First-principles data

## cubic ZrC
r²SCAN results
unit cell volume: 104.7 Å³
number of atoms in the cell: 8

## SnPb₂C₃ (Imm2, #44)
PET-MAD-S 1.6 (machine-learned potential) results
unit cell volume: 214.1 Å³
number of formula units Z: 2